Q: What does PET-OMat-S (machine-learned potential) give for ordered InAs0.25Sb0.75 in Pc, No. 7?
A: The longitudinal acoustic velocity (polycrystalline average) is 3.401 km s⁻¹, the polycrystalline transverse sound velocity is 1.847 km s⁻¹ and the Debye characteristic temperature from elastic data is 188.0 K.

Task: estimate the DFT-PBEsol result for ordered Sc3Hf0.5Zr0.5 in Pmm2, No. 25.
Answer: longitudinal acoustic velocity (polycrystalline average) 4.965 km s⁻¹, polycrystalline transverse sound velocity 2.823 km s⁻¹ and Debye characteristic temperature from elastic data 328.8 K

Task: estimate the PET-OMAD-S (machine-learned potential) result for rock salt SbY in Fm-3m, No. 225.
Answer: longitudinal acoustic velocity (polycrystalline average) 4.311 km s⁻¹, polycrystalline transverse sound velocity 2.408 km s⁻¹ and Debye characteristic temperature from elastic data 261.1 K

Q: What does HSE03 give for CaFe2S4 in I4/m, No. 87?
A: The longitudinal acoustic velocity (polycrystalline average) is 3.614 km s⁻¹, the polycrystalline transverse sound velocity is 2.267 km s⁻¹ and the Debye characteristic temperature from elastic data is 258.7 K.

Task: estimate the DFT-PBEsol result for Al7As3N2P2 in Cm, No. 8.
Answer: longitudinal acoustic velocity (polycrystalline average) 6.848 km s⁻¹, polycrystalline transverse sound velocity 3.757 km s⁻¹ and Debye characteristic temperature from elastic data 478.4 K

Task: estimate the DFT (r2SCAN) result for IrNbSi in F-43m, No. 216.
Answer: longitudinal acoustic velocity (polycrystalline average) 5.845 km s⁻¹, polycrystalline transverse sound velocity 3.039 km s⁻¹ and Debye characteristic temperature from elastic data 391.5 K

Q: What does PET-MAD-S 1.6 (machine-learned potential) give for AsBi3Ga4 in P-43m, No. 215?
A: The longitudinal acoustic velocity (polycrystalline average) is 3.458 km s⁻¹, the polycrystalline transverse sound velocity is 1.973 km s⁻¹ and the Debye characteristic temperature from elastic data is 211.0 K.